DFT results

DFT-r2SCAN predicts that CaMg14Bi (Amm2) has an enthalpy of formation of -0.04 eV atom⁻¹. DFT-r2SCAN predicts that YNbO₂(TeO₃)₂ (Cmce) (remark: has imaginary modes) has a lowest phonon frequency ω_min (imaginary shown as negative) of -72 cm⁻¹ and an ω_max of 949 cm⁻¹. DFT-r2SCAN predicts that Zr₅Ni₆Sn₅ (I4̄m2) has a density of 8.01 g cm⁻³, an energy relative to the most stable decomposition products of 41 meV atom⁻¹, a crystal binding energy relative to isolated atoms of 5.21 eV atom⁻¹ and a total density of states (TDOS) at EF of 0.28 per eV per atom. DFT-r2SCAN predicts that CaPtAuIn2 (P4/nmm) has a first-neighbor distance r(Pt–In) of 2.61 Å, a first-neighbor distance r(Au–In) of 2.75 Å and a first-neighbor distance r(Ca–Pt) of 3.37 Å. mBEEF predicts that LuGa₂ (P6/mmm) has a D(E) averaged from about 0.2 eV below to about 0.2 eV above EF of 0.358 states/eV per atom and a mean Fermi speed of 7.227 10⁵ m/s. DFT-r2SCAN gives HfPdSi (P2₁/m) a Fermi-level density of states of 0.24 per eV per atom. DFT-r2SCAN predicts that La3Ir3O11 (Pn-3) has an unsigned on-site spin magnetic moment (O, w/ SOC) of 0.02 μ_B and a total spin magnetic moment with spin-orbit coupling of 0.02 μB per formula unit. PET-OMat-S (machine-learned potential) predicts that Lu₂Al₃P₃S₃ (Pmm2) has an atomic volume of 25.4 Å3/atom.